Compound & Symmetry & Case & Functional & Remark & Result & experiment \\
\hline
SnPSe$_3$ & #12 & - & optB88-vdW & - & harmonic mean of the directional hole effective masses 0.432 mₑ & - \\
KAu$_3$S$_2$ & #164 & - & r2SCAN meta-GGA & - & calculated density 7.10 g/cm3; formation energy with respect to competing phases 16 meV per atom; cohesive energy (E$_{coh}$) 3.33 eV per atom & - \\
antifluorite Rb2Se & Fm-3m & -0.75% biaxial strain in the (001) plane & r2SCAN meta-GGA & - & calculated density 3.208 g/cm3; ⟨d$_{NN}$⟩ 3.476 Å; minimum first-shell coordination distance d$_{min}$ of Rb 3.476 Å; distance from Rb to its farthest first-shell neighbor 3.476 Å; perpendicular strain ε$_⊥$ along the (001) normal 0.602 % & unstrained Rb2Se (Fm-3m): density 3.22 g/cm³ \\
rock-salt NaCl & Fm-3m & - & DFT (PBEsol) & - & incompressibility 26 GPa & bulk modulus 25.3 GPa \\
LaIn$_3$ & #221 & +3% axial strain in the [110] direction & DFT (PBEsol) & - & mean density of states in a window of roughly ±0.2 eV centred on E$_F$ 0.524 states/eV per atom; direction-averaged ω$_p$ 5.662 eV; bulk resistivity × MFP, directional mean 12.66 10⁻¹⁶ Ω m²; strain energy 6.028 meV per atom; σ (uniaxial, tension positive) 2.297 GPa & - \\
breithauptite (NiSb) & P63/mmc & - & PET-OMAD-S (machine-learned potential) & without LO-TO splitting & highest Γ-point phonon frequency 257 cm-1 & - \\
cubic Laves phase YRh$_2$ & - & - & DFT (PBEsol) & - & mean density of states in a window of roughly ±0.2 eV centred on E$_F$ 0.552 states/eV per atom; direction-averaged ω$_p$ 3.595 eV; bulk resistivity × MFP, directional mean 16.48 10⁻¹⁶ Ω m² & - \\
MnBi$_2$Te$_4$ & #166 & 2D sheet, 1L & r2SCAN+D3(BJ) & - & surface EA 3.96 eV & - \\
Na$_5$VO$_4$F$_2$ & #4 & - & r2SCAN meta-GGA & - & calculated density 2.59 g/cm3; formation energy with respect to competing phases 37 meV per atom; cohesive energy (E$_{coh}$) 4.44 eV per atom & - \\
rock-salt ZrC & #225 & - & PBEsol, quasi-harmonic to first order & - & α$_L$ (directional mean, 300 K, PBEsol) 5.6 ×10⁻⁶ K⁻¹; mean linear CTE (300–1000 K, PBEsol) 6.7 ×10⁻⁶ K⁻¹; PBEsol Grüneisen parameter γ at room temperature 1.58; α$_V$ B$_T$ (300 K, PBEsol) 3.87 MPa/K & linear thermal expansion coefficient 6.7 10⁻⁶/K (face-centred cubic, 293 to 873 K) \\
SiGe & #187 & biaxially strained by -2.4% in the (10$\bar{1}$0) plane & BLYP & - & calculated band gap 0.18 eV & Si0.5Ge0.5 (alloy, amorphous): optical gap 1.43 eV (film, hydrogenated a-Si,Ge:H, about 50 at.% Ge, magnetron sputtered, Tauc plot) \\
CaCuGe & #129 & - & r2SCAN+rVV10 & - & enthalpy of formation -0.49 eV per atom & - \\
GaAl$_2$P$_2$As & #156 & - & HSE06 hybrid DFT & - & calculated E$_g$ (direct) 2.592 eV & - \\
PbBiO$_2$F & #11 & temperature: 300 & PET-MAD, anharmonic (SCPH), at 300 K, on a structure that the potential relaxed and DFT didn't & - & volume at room temperature from SCPH with a machine-learned potential 18.29 Å^3/atom & - \\
PdCd$_4$ & #229 & - & r2SCAN meta-GGA & - & calculated density 7.69 g/cm3; cohesive energy (E$_{coh}$) 1.86 eV per atom; DOS(E$_F$) 0.26 per eV per atom & - \\
Pb2Sn2S3I2 & P-3m1 & - & r2SCAN+rVV10 & - & atomic volume 30.0 Å^3/atom & - \\
InGaSe2 & P3m1 & sheet, 2 layers & PET-MAD-S 1.6+D3(BJ) (machine-learned potential) & - & energy of cleavage 0.31 J/m2 & - \\
CuAlO$_2$:Li (N_Li = 10^16 cm⁻³, T$_{growth}$ = 1100 °C, anion share = 1, Cu share = 0) & - & - & HSE06 defect energies in mass-action equilibrium & - & log₁₀(solubility/cm⁻³) 18.27; chemical-potential supersaturation -0.619 eV & - \\
AgGaNBr & #160 & (11$\bar{2}$0)-oriented surface, 5.0 Å thin film & PET-MAD-S 1.6 (machine-learned potential) & - & surface formation energy 0.60 J/m2 & - \\
ScHI$_2$ & #160 & - & r2SCAN+D4 & - & calculated density 5.18 g/cm3; formation energy with respect to competing phases 48 meV per atom & - \\
Li4Mg3V2N6 & C2/m & - & r2SCAN+rVV10 & - & calculated density 3.23 g/cm3; formation energy with respect to competing phases 26 meV per atom; cohesive energy (E$_{coh}$) 4.40 eV per atom & - \\
RbMg$_8$Se$_8$Br & #44 & - & r2SCANh & - & calculated band gap 3.58 eV & - \\
Nd4TaNb3O16 & P2 & - & r2SCAN meta-GGA & - & enthalpy of formation -3.42 eV per atom & - \\
ScPS$_4$ & #2 & - & HSE06 hybrid DFT & - & calculated band gap 2.73 eV & - \\
Ga$_3$O$_3$(AsO$_4$) & #160 & - & a calculation of effective masses (r2SCAN on HSE06's structure, without spin-orbit coupling) & - & hole effective mass in the lightest direction 5.34 mₑ; m$_h$* along the heaviest direction 6.37 mₑ; energy separation between the highest and second-highest valence bands at the VBM k-point 0.36 eV; minimum CB to CB+1 separation ΔE$_{min}$ around the CBM 3.70 eV; minimum VB1–VB2 splitting over states near the VBM 0.00 eV & - \\
KPd$_2$As$_2$ & #139 & - & r2SCAN meta-GGA & - & rigidity modulus 18 GPa; E-modulus 45 GPa & - \\
Th$_2$Bi & #139 & - & r2SCAN meta-GGA & - & atomic volume 32.1 Å^3/atom & - \\
Na2InGaTe4 & I-42m & - & HSEsol & - & enthalpy of formation -0.70 eV per atom & - \\
Na$_2$Ca$_2$Rh$_3$H$_{12}$ & #69 & - & DFT (PBEsol) & - & electron-phonon resistivity at 300 K 3.5 μΩ·cm & - \\
Hf$_2$ZrTiS$_8$ & #82 & - & DFT (PBE) & - & harmonic mean of the directional hole effective masses 0.509 mₑ & - \\
InGaAlP$_3$ & #8 & neutral Al antisite on the P site (next to 2 Al, 1 Ga and 1 In), supercell size: 36 atoms, reference: pure elements & SevenNet-l3i5 (machine-learned potential) & - & formation energy E$_f$ 2.50 eV & - \\
chalcopyrite BeSiAs$_2$ & - & - & HSE06 hybrid DFT & - & calculated smallest valence-to-conduction band separation at the same k-point 1.65 eV; calculated density 4.11 g/cm3; formation energy with respect to competing phases -111 meV per atom & - \\